First-principles data

A N-for-S substitution (N_S) in Cu2ZnGeSe2S2 in Pmn2_1 (on the 2a site, fractional coordinates 0, 0.34, 0.11) was studied in r²SCAN with HSE06 band edges, where its number of unpaired electrons (q = 0) equals 1 and its number of unpaired electrons (q = -1) equals 0.00. Within r²SCAN with HSE06 band edges, a Sn-for-In substitution (Sn_In) in La3InO6 (lanthanum indium oxide) in Cmc2_1 is found to have a number of unpaired electrons (q = +1) of 0.00, a number of unpaired electrons (q = 0) of 1 and a number of unpaired electrons (q = -1) of 0.00. A Li-for-Zn substitution (Li_Zn) in BiZn2VO6 (bismuth zinc vanadium oxide) in P-1 (2i site at (0.28, 0.39, 0.67)) was studied in r²SCAN with HSE06 band edges, where its number of unpaired electrons (q = +1) equals 0.00, its number of unpaired electrons (q = 0) equals 1 and its number of unpaired electrons (q = -1) equals 0.00. Within r²SCAN with HSE06 band edges, a N-for-Sb substitution (N_Sb) in IrSb2 (iridium antimonide) in P2_1/c (atomic position 4e: 0.16, 0.64, 0.32) (remark: further charges may be stable) is found to have a number of unpaired electrons (q = +2) of 0.00, a number of unpaired electrons (q = +1) of 1, a number of unpaired electrons (q = 0) of 0.00 and a number of unpaired electrons (q = -2) of 0.00.